1. YSc2InN4 (I4/mmm, no. 139): r²SCAN unit cell volume (Z = 2) 202.4 Å³
2. Cu12Sb4S13 tetrahedrite: r²SCAN volume of the conventional unit cell 1094 Å³, number of atoms in the cell 58
3. Sc2PCl (Fmmm): PBEsol volume of the conventional unit cell 617.7 Å³, number of formula units Z 8
4. Ru2Pt5Ge2Si2 (P3m1, no. 156): PBEsol cell volume 169.0 Å³, number of atoms in the cell 11, volume per atom 15.36 Å³
5. Sn3Ge4Si3 (Cm, no. 8): GFN1-xTB (tight binding) cell volume V (20 atoms) 516.8 Å³
6. BeZnSn2As4 (I-4, no. 82): PBEsol unit cell volume (Z = 2) 374.4 Å³
7. Sc2Pd6B (Fm-3m, no. 225): r²SCAN unit cell volume 539.0 Å³, number of atoms in the cell 36
8. hcp Mg: BLYP cell volume V 46.90 Å³, number of atoms in the cell 2
9. CsRbLi4Cl6 (C2/m, no. 12): PET-MAD-S 1.6 (machine-learned potential) unit cell volume 568.6 Å³, number of atoms in the cell 24, volume per atom 23.69 Å³
10. Mg4Zn4TeSSe6 (Cm, no. 8): PBEsol unit cell volume (32 atoms) 782.5 Å³, volume per atom 24.45 Å³
11. TiGaSi (Cmcm, no. 63): r2SCAN+SOC conventional cell volume (12 atoms) 179.3 Å³, volume per atom 14.94 Å³
12. GaAlPSb (R3m): PBE unit cell volume (hexagonal axes) 614.1 Å³, number of atoms in the cell 24
13. LaAlO3 (I4/mcm, no. 140): PBEsol unit cell volume (Z = 4) 215.7 Å³, volume per atom 10.78 Å³
14. KCuS (Pnma): r²SCAN unit-cell volume (Z = 4) 352.7 Å³
15. Sn4Si3C (P3m1): optB88-vdW unit cell volume 207.8 Å³, number of atoms in the cell 8, volume per atom 25.97 Å³
16. RbLiSnBr3Cl3 (P1, no. 1): r²SCAN unit cell volume 290.9 Å³, number of atoms in the cell 9
17. PS (C2/c, no. 15): vdW-DF-C09 unit-cell volume 674.9 Å³, number of atoms in the cell 32
18. trigonal Te (P3121): PET-OMat-S (machine-learned potential) unit cell volume (3 atoms) 105.5 Å³, volume per atom 35.18 Å³
19. BaYCu2Ge2 (P-3m1, no. 164): PET-OMat-S (machine-learned potential) cell volume V 135.0 Å³, number of formula units Z 1
20. hcp Zn: PBEsol volume of the unit cell (2 atoms) 28.50 Å³
21. HfZr2N3 (I4/mmm, no. 139): MACE-MPA-0 (machine-learned potential) unit cell volume 144.7 Å³, number of formula units Z 2
22. Sr2ScRuO6 (Fm-3m, no. 225): HSE06 (remark: not the ground state) volume of the conventional unit cell 505.2 Å³, number of formula units Z 4
23. cubic VFeSb: PBE cell volume (12 atoms) 194.6 Å³
24. Pb4Ga4GeS12 (P-421c, no. 114): PBEsol cell volume V (Z = 2) 966.4 Å³